r²SCAN+SOC run on Hf2AlC MAX phase [P63/mmc] finished: average volume per atom = 16.5 Å³ per atom
r²SCAN with HSE06 band edges run on orthorhombic yttrium trifluoride, lanthanum dopant on an yttrium site (La_Y) finished: trap level Et − Ev (-/0) = 9.63 eV, trap depth Ec − Et (-/0) = 0.63 eV
r²SCAN+rVV10 shifted to the HSE06 gap run on cesium calcium terbium bromide (CsCaTbBr6) [P-31c] (remark: 4f levels left out) finished: optical absorption edge at 1 μm⁻¹ (direct transitions only) = 5.96 eV, calculated offset of the absorption onset above the band gap = 0.02 eV, optical absorption edge at 10 μm⁻¹ (direct transitions only) = 6.03 eV, direct absorption coefficient at 589 nm = 0.00 per μm, ideal solar cell efficiency η (thickness L = 0.5 μm, direct absorption) = 0.0 %
r2SCAN meta-GGA run on magnesium rhodium carbide (Mg2Rh6C) [Fm-3m] finished: D(E) averaged from about 0.4 eV below to about 0.4 eV above EF = 0.712 states/eV per atom
r2SCAN meta-GGA run on calcium cerium hydride (Ca2CeH8) [Immm] finished: average Bader volume of Ca = 12.7 Å3, average Bader volume of Ce = 17.6 Å3, average Bader volume of H = 8.6 Å3
r2SCAN meta-GGA run on copper magnesium tin selenide [P-42m] finished: Se 4p-band center vs. EF (occupied states) = -3.51 eV
optB88-vdW run on Ni2ZrAl [Fm-3m] finished: formation energy per atom = -0.63 eV per atom
PBEsol+DMFT run on RhAuCu4 intermetallic [Pmmm] finished: calculated bandgap = 0.00 eV
r²SCAN+D3(BJ)-ATM run on Sr4ZnCdSi4O2S12 [P-4] finished: CBM effective mass = 0.41 m_e
SCAN run on Y8Pd intermetallic [P-62m], (0001) plane strained biaxially by -2.4% finished: D(E) averaged from about 0.2 eV below to about 0.2 eV above EF = 1.187 states/eV per atom
r2SCAN meta-GGA run on barium scandium telluride (BaSc2Te4) [Pnma] finished: bulk modulus K = 46 GPa
RPA+ on r²SCAN's orbitals run on gallium(III) nitride, vacancy-mediated zinc diffusion on the gallium sublattice, wurtzite, 4- charge state (remark: The guest and the vacancy have formal charges of one sign, so they may repel, and be kept together only by the definition; this method missed its lab check) finished: E_mig (within the (0 0 1) plane) = 2.24 eV
r²SCAN+rVV10 run on C14H12CuN4O4 [C2/c] finished: number of 2p electrons per nitrogen atom in filled states = 3.7, N 2p-band center vs. VBM (occupied states) = -5.88 eV, number of 1s electrons per hydrogen atom in filled states = 0.7, H 1s-band center vs. VBM (occupied states) = -7.19 eV
r2SCAN meta-GGA run on cotunnite-type barium fluoride(011) slab, F termination above F and Ba, from the bulk band edges finished: surface electron affinity (EA) = 0.16 eV
r2SCAN meta-GGA run on YMgTiS4 [Imma] finished: principal component of the electric field gradient at the titanium site = -6.07 ×10²¹ V/m², EFG asymmetry parameter η at the Ti site = 0.61, abs(CQ) for Ti = 36.2 MHz, Ti NQR frequency ν_NQR (highest line) = 7.46 MHz
r²SCAN+rVV10 run on thallium thorium sulfide (Tl4ThS4) [C2/m] finished: ΔE_hull = 0.0 meV atom⁻¹, cohesive energy = 4.20 eV per atom, density ρ = 7.61 g/cm^3, formation energy per atom including spin-orbit coupling = -1.023 eV per atom